First-principles data

PET-OMat-S (machine-learned potential) run on CaGa3 [Pm-3m] finished: unit cell volume (Z = 1) = 82.66 Å³
MACE-MPA-0 (machine-learned potential) run on LiHg2TlTe2Se2 [C2] finished: unit cell volume (16 atoms) = 521.6 Å³
DFT-PBEsol run on SnHfO3 [R3m] finished: unit cell volume (hexagonal axes, Z = 3) = 213.0 Å³, volume per atom = 14.20 Å³
DFT (LDA) run on Sr2TeBr2 [R-3m] finished: unit cell volume (hexagonal axes, 15 atoms) = 516.6 Å³
r2SCAN+rVV10 run on Ir4Si3As2Te3 [Pc] finished: unit cell volume (Z = 2) = 445.9 Å³
DFT (r2SCAN) run on TlSc(SO4)2 [C2/m] finished: unit cell volume (24 atoms) = 374.9 Å³
PET-OMat-S (machine-learned potential) run on Sr4IrAu [P4/mmm] finished: unit cell volume = 208.2 Å³, number of formula units Z = 1
SevenNet-0 (machine-learned potential) run on BaTlS6I [P-6m2] finished: unit cell volume (9 atoms) = 290.9 Å³
r2SCAN+U run on ordered Cs1.75Na1.25CeF6 [R3m] finished: unit cell volume (hexagonal axes, 120 atoms) = 2335 Å³, volume per atom = 19.46 Å³
DFT (LDA) run on Bi4NO4I [C2/m] finished: unit cell volume (20 atoms) = 365.9 Å³
DFT (r2SCAN) run on PbSn9 [C2] finished: unit cell volume = 561.7 Å³, number of atoms in the cell = 20
DFT-PBE run on Sc6BiSb [P-6m2] finished: unit cell volume = 184.6 Å³, number of atoms in the cell = 8
DFT-PBEsol run on PbRuO3 [P6_3mc] finished: unit cell volume (10 atoms) = 146.7 Å³
r2SCAN+SOC run on Ag2B [Immm] finished: unit cell volume (6 atoms) = 87.59 Å³
DFT (r2SCAN) run on WMo [Amm2] finished: unit cell volume = 189.3 Å³, number of atoms in the cell = 12, volume per atom = 15.77 Å³
r2SCAN+SOC run on La2PtSe [P4/mmm] finished: unit cell volume (4 atoms) = 113.0 Å³, volume per atom = 28.24 Å³